Compound  Symmetry  Functional  Result
Sr2Ca2PtSbTe3  P63/mmc  r2SCAN  unit-cell volume 571.0 Å³; number of atoms in the cell 18
hexagonal AlN (aluminium nitride)  #187  optB88-vdW  volume of the conventional unit cell 48.78 Å³; number of atoms in the cell 4
rhombohedral Bi2S2Se  #166  HSE06+D3(BJ)  volume of the conventional unit cell (hexagonal axes, Z = 3) 384.6 Å³; volume per atom 25.64 Å³
NaCl-type magnesium selenide  -  PBEsol  volume of the unit cell 161.7 Å³; number of atoms in the cell 8; volume per atom 20.21 Å³
cubic Ba2ZrGeO6  #225  PET-OMAD-S (machine-learned potential)  cell volume V (40 atoms) 523.7 Å³
trigonal Ga2AlP2As  #156  PBEsol  cell volume V (Z = 1) 126.1 Å³; volume per atom 21.02 Å³
Zn6SSeTe4  Cm  LDA  unit cell volume 611.2 Å³; number of formula units Z 2; volume per atom 25.47 Å³
monoclinic Zr2MoO7  #14  r2SCAN+rVV10  unit cell volume 479.6 Å³; number of atoms in the cell 40
Zn2GeS4  I-4  r2SCAN+rVV10  cell volume (14 atoms) 283.8 Å³
monoclinic HfSn3O8  #12  r2SCAN  unit-cell volume 293.5 Å³; number of formula units Z 2
orthorhombic Fe5Ni6Ge  #71  r2SCAN  unit cell volume (Z = 2) 272.2 Å³; volume per atom 11.34 Å³
cubic In3GaP4  #221  BEEF-vdW  unit cell volume 165.0 Å³; number of formula units Z 1; volume per atom 20.63 Å³
tetragonal LiCu2Se2  #115  r2SCAN  unit-cell volume 95.95 Å³; number of atoms in the cell 5
tetragonal LuSb2O4Cl  #123  r2SCAN  cell volume V 122.5 Å³; number of formula units Z 1
cubic strontium titanium oxide  -  LDA  cell volume (Z = 1) 57.25 Å³; volume per atom 11.45 Å³
rhombohedral AgCo3CrS5  #160  r2SCAN  unit cell volume (hexagonal axes, Z = 3) 560.7 Å³; volume per atom 18.69 Å³